tetragonal Al2SiTe (I-42d), Mg-for-Al substitution, under the most favorable growth conditions for the defect by r2SCAN+rVV10 with HSE06 band edges (remark: further charges may be stable) → formation energy for EF in the middle of the band gap 1.57 eV
monoclinic ordered CuInTe0.5S1.5 (C2), N-for-Te substitution, under the most favorable growth conditions for the defect by r2SCAN with HSE06 band edges → formation energy for EF in the middle of the band gap 2.74 eV
monoclinic Bi2O9Se3 (P21/c), F-for-O substitution, at (0.06, 0.05, 0.43), Wyckoff 4e, for the growth condition that minimizes the defect's E_f by r2SCAN with HSE06 band edges → formation energy for EF in the middle of the band gap 0.93 eV